DFT results

NaAuF4 (sodium tetrafluoroaurate) in C2/m by HSE06 → calculated bandgap energy 4.24 eV
C12H18N2S4 in P21/c by HSE06 → calculated bandgap energy 4.88 eV
Na3Ce2NpN6 in C2/m by r²SCAN → calculated bandgap energy 1.04 eV
Hf3ZrO8 in P-42m by evGW@r²SCAN → calculated bandgap energy 6.69 eV
SrWO2N in P1 by HSE06 → calculated bandgap energy 0.00 eV
Ag2CdSnSTe3 in Cm, Cm order with 67% unlike pairs by HISS+SOC → calculated bandgap energy 0.84 eV
(XeF2)(IF5) in I4/m by r²SCAN+rVV10 → calculated bandgap energy 3.68 eV
claudetite (arsenic(III) oxide), structure relaxed with r2SCAN+rVV10 by CAM-B3LYP → calculated bandgap energy 8.10 eV [lab value: band gap = 4.0 eV (monoclinic)]